DFT results

r2SCAN predicts that a (100) slab of Pt₂HfMgSr (I4̄m2, no. 119) (6.5 Å thick layer) has a DOS within ~0.2 eV of EF of 0.466 states/eV per atom.
HISS gives PdTa₅ (P4/mmm, no. 123) a DOS within ~0.2 eV of EF of 0.739 states/eV per atom.
PBEsol gives a (110) slab of Zn₃Hf₅ (P4/mmm, no. 123) (4.5 Å thick layer) a DOS within ~0.2 eV of EF of 1.360 states/eV per atom.
HSE06 predicts that a (101̄0) slab of AuIr₂La₃Mg₃ (P6̄2m, no. 189) (19.6 Å thick layer) has a DOS within ~0.2 eV of EF of 0.519 states/eV per atom.
LDA gives Rh₂W₃Ta (Cmmm, no. 65) a DOS within ~0.2 eV of EF of 0.571 states/eV per atom.
WC gives InAuNi (Imma, no. 74) a DOS within ~0.2 eV of EF of 0.478 states/eV per atom.
WC gives RuSi (ruthenium monosilicide) (Cmcm, no. 63) (at the lattice parameters of PtSi) a DOS within ~0.2 eV of EF of 0.948 states/eV per atom and a mean carrier speed at the Fermi energy of 3.715 10⁵ m/s.
MGGAC gives AuIr₅ (Cmmm, no. 65) (+2% (100) biaxial strain) a DOS within ~0.2 eV of EF of 1.259 states/eV per atom.
MS1 gives Heusler SnCuNi₂ a DOS within ~0.2 eV of EF of 0.518 states/eV per atom and a mean carrier speed at the Fermi energy of 6.502 10⁵ m/s.
PBEsol predicts that Pd₃Si₄ (C2/m, no. 12) has a DOS within ~0.2 eV of EF of 0.321 states/eV per atom.
r2SCAN+SOC gives PbTe₃ (P4/mmm, no. 123) (at the lattice parameters of SnTe₃) (remark: doubtful) a DOS within ~0.2 eV of EF of 0.447 states/eV per atom.
PBEsol predicts that HfCoNi4 (F-43m) (on the lattice of HfPtNi4) (remark: doubtful) has a DOS within ~0.2 eV of EF of 1.341 states/eV per atom.
r2SCAN predicts that a (110) slab of Ir₅TiSc₄ (P4/mmm, no. 123) (6.5 Å thick layer) has a DOS within ~0.2 eV of EF of 0.602 states/eV per atom.
rSCAN gives Al₃Rh₂Ta (P4mm, no. 99) (at the lattice parameters of TaAg₂Al₃) (remark: doubtful: a control may not isolate what it is meant to, or may not be quite as described) a DOS within ~0.2 eV of EF of 0.430 states/eV per atom.
PBEsol predicts that CuInO₂ (copper indium oxide) (C2, no. 5) (at the lattice parameters of CuGaO₂) has a DOS within ~0.2 eV of EF of 0.196 states/eV per atom.
PBEsol+SOC gives the (100) surface of VCoPtPd (I-4m2) (3.7 Å film) (remark: doubtful: the run may have ended in a false, metastable or unconverged electronic or spin state) a DOS within ~0.2 eV of EF of 1.408 states/eV per atom and a maximum site-projected spin moment of 0.002 μ_B.
PBEsol predicts that KGeO (I4/mmm, no. 139) has a DOS within ~0.2 eV of EF of 0.306 states/eV per atom.
PBEsol gives Nb₃Zr₅ (P4/mmm, no. 123) a DOS within ~0.2 eV of EF of 1.752 states/eV per atom, a VRH shear modulus G of 20.37 GPa, an E_Hill of 57.67 GPa, a C11 of 138.7 GPa, a C12 of 100.5 GPa and a C13 of 101.9 GPa.
HSE06 gives a film with its surfaces parallel to the (001) planes of Al₂Ni₂Co (about 7 Å thick, orientation given in the ordered crystal's axes, with copper in place of the outermost nickel) a DOS within ~0.2 eV of EF of 0.255 states/eV per atom, a spin polarisation of the electronic states near the Fermi level of 7.64 % and a maximum site-projected spin moment of 0.794 μ_B.
LDA predicts that a (001) slab of BiZr (P4/nmm, no. 129) (12.5 Å thick layer) has a DOS within ~0.2 eV of EF of 0.640 states/eV per atom.
PBEsol predicts that Mn3Co2 (C2/m) has a DOS within ~0.2 eV of EF of 1.454 states/eV per atom.
OFR2 gives B19 PtMo (-0.5% uniaxial strain parallel to [001]) a DOS within ~0.2 eV of EF of 0.717 states/eV per atom, a mean carrier speed at the Fermi energy of 3.763 10⁵ m/s, a strain energy per atom of 0.593 meV atom⁻¹ and a uniaxial stress σ (positive in tension) of -2.131 GPa.
r2SCAN+rVV10 gives a (001) slab of CrB-type manganese monoboride (4.4 Å thick layer) a DOS within ~0.2 eV of EF of 0.472 states/eV per atom, a spin polarisation of the electronic states near the Fermi level of -19.63 % and a maximum site-projected spin moment of 3.100 μ_B.
HSE06 predicts that Fe2CoAl2Ga2 (Fmmm) (-1.5% biaxial strain in the (001) plane) has a DOS within ~0.2 eV of EF of 0.174 states/eV per atom.
LDA (VWN) predicts that L21 AlNi₂V has a DOS within ~0.2 eV of EF of 0.973 states/eV per atom and a mean carrier speed at the Fermi energy of 2.279 10⁵ m/s.
optB86b-vdW predicts that CuRh (Pm3̄m, no. 221) has a DOS within ~0.2 eV of EF of 1.405 states/eV per atom, a mean carrier speed at the Fermi energy of 3.098 10⁵ m/s, a spin polarisation of the electronic states near the Fermi level of -24.28 % and a maximum site-projected spin moment of 0.708 μ_B.
PBEsol gives GaIn (Cmcm, no. 63) (at the lattice parameters of InAl) a DOS within ~0.2 eV of EF of 0.396 states/eV per atom and a mean carrier speed at the Fermi energy of 11.52 10⁵ m/s.
AM05 predicts that Hf4MnPd3 (P4/mmm) has a DOS within ~0.2 eV of EF of 0.785 states/eV per atom.
EV93 predicts that NiPdPtMo (P4mm, no. 99) has a DOS within ~0.2 eV of EF of 0.833 states/eV per atom and a mean carrier speed at the Fermi energy of 4.078 10⁵ m/s.
PBEsol+SOC predicts that Co₅Ta (C2/m, no. 12) has a DOS within ~0.2 eV of EF of 1.182 states/eV per atom, a maximum site-projected spin moment of 1.354 μ_B and a magnitude of the largest atomic orbital magnetic moment of 0.065 μ_B.
PBEsol gives Ti3WCN (Imm2) a DOS within ~0.2 eV of EF of 0.438 states/eV per atom, a VRH shear modulus G of 110.0 GPa, an E_Hill of 280.4 GPa, a direction-averaged Drude plasma frequency of 3.302 eV, a directionally averaged resistivity–mean free path product of 16.86 10⁻¹⁶ Ω m² and a Hill-averaged Poisson ratio of 0.275.
r2SCAN predicts that Ag₂Pt₃ (P3̄m1, no. 164) has a DOS within ~0.2 eV of EF of 0.728 states/eV per atom, a direction-averaged Drude plasma frequency of 6.865 eV, an in-plane Drude plasma frequency of 7.829 eV, a free-carrier plasma energy in the c direction of 4.336 eV, a directionally averaged resistivity–mean free path product of 7.490 10⁻¹⁶ Ω m² and a basal-plane ρλ of 6.045 10⁻¹⁶ Ω m².